Formula & Symmetry & Method & Result \\
\hline
NaCo2O4 & P-1 & r²SCAN+U & conventional cell volume 150.6 Å³; number of formula units Z 2; volume per atom 10.76 Å³ \\
Mo$_{2}$Ir & I4/mmm & r2SCAN meta-GGA & volume of the unit cell (Z = 2) 91.20 Å³; volume per atom 15.20 Å³ \\
BaPd(CN)4 & P4/mmm & r2SCAN meta-GGA & unit cell volume 215.0 Å³; number of formula units Z 1 \\
TaNb$_{2}$VO$_{10}$ & P4mm & DFT (PBEsol) & unit cell volume 249.8 Å³; number of atoms in the cell 14; volume per atom 17.85 Å³ \\
Ta$_{5}$VFeIr & Pmm2 & PET-OMat-S (machine-learned potential) & unit cell volume (Z = 1) 130.5 Å³; volume per atom 16.32 Å³ \\
paratellurite (TeO$_{2}$) & - & r2SCAN meta-GGA & cell volume V 180.7 Å³; number of formula units Z 4 \\
Zr$_{2}$BTe & P6$_{3}$/mmc & r2SCAN meta-GGA & cell volume V 155.3 Å³; number of atoms in the cell 8; volume per atom 19.41 Å³ \\
LiV$_{2}$O$_{4}$ & P2/m & r²SCAN+U & unit cell volume (Z = 1) 72.59 Å³; volume per atom 10.37 Å³ \\
Cu8SnGe & P422 & r2SCAN meta-GGA & volume of the conventional unit cell 140.6 Å³; number of formula units Z 1 \\
K$_{2}$Li$_{2}$Ba$_{4}$Ag$_{4}$Po$_{3}$Te$_{9}$ & P1 & r²SCAN+rVV10 & volume of the unit cell (24 atoms) 752.9 Å³ \\
WMo2TaSe8 & P3m1 & rVV10 & unit cell volume (12 atoms) 260.9 Å³ \\
ScPtPdIn & F$\bar{4}$3m & MACE-MPA-0 (machine-learned potential) & unit cell volume (Z = 4) 286.7 Å³; volume per atom 17.92 Å³ \\
Co$_{2}$Ir$_{6}$Ni & Fmmm & r2SCAN meta-GGA & volume of the conventional unit cell (36 atoms) 475.5 Å³ \\
MoSSe & P-6m2 & DFT-LDA & unit cell volume 110.3 Å³; number of atoms in the cell 6; volume per atom 18.38 Å³ \\
Ti$_{2}$SiN & P6$_{3}$/mmc & r2SCAN meta-GGA & cell volume V (8 atoms) 97.84 Å³; volume per atom 12.23 Å³ \\
LiFeSiO$_{4}$ & Pc & DFT (PBE) & conventional cell volume (Z = 2) 177.5 Å³; volume per atom 12.68 Å³ \\
ordered In$_{0.5}$Al$_{0.5}$As$_{0.5}$P$_{0.25}$Sb$_{0.25}$ & Amm2 & DFT (PBEsol) & unit cell volume (16 atoms) 419.8 Å³; volume per atom 26.24 Å³ \\
Hf$_{2}$Sn & P6$_{3}$/mmc & HSE06 hybrid DFT & cell volume V (Z = 2) 128.4 Å³; volume per atom 21.39 Å³ \\
Ni$_{2}$Cu$_{2}$Sn$_{3}$ & Amm2 & r2SCAN meta-GGA & volume of the unit cell (Z = 2) 236.2 Å³ \\
Cs$_{2}$CdSnCl$_{6}$ & Fm$\bar{3}$m & PBEsol+D3 & unit cell volume 1212 Å³; number of atoms in the cell 40; volume per atom 30.31 Å³ \\
InTaO$_{4}$ & Cmcm & HSE06 hybrid DFT & unit-cell volume (24 atoms) 358.9 Å³; volume per atom 14.95 Å³ \\
TiBiAl$_{2}$O$_{6}$ & R3 & DFT (PBEsol) & cell volume (hexagonal axes, 30 atoms) 309.1 Å³ \\
L11 NiCu & - & DFT (PBEsol) & conventional cell volume (hexagonal axes, 6 atoms) 64.61 Å³; volume per atom 10.77 Å³ \\
Ba(HF$_{2}$)F & P4$_{2}$/mnm & r²SCAN+rVV10 & unit cell volume (20 atoms) 270.2 Å³ \\